First-principles data

CaF2-type cobalt disilicide was studied in r2SCAN, where its spectral width of the hyperbolic region equals 0.00 eV, its C*ab equals 13, its lightness in CIE L*a*b* colour space equals 56, its CIELAB a* equals 3, its CIE b* equals -13 and its lowest of the three principal plasma energies equals 6.56 eV.